Calculated properties

We ran WC on SnPb₃Te₄ (Pm3̄m) and found that its atomic volume is 33.3 Å³/atom.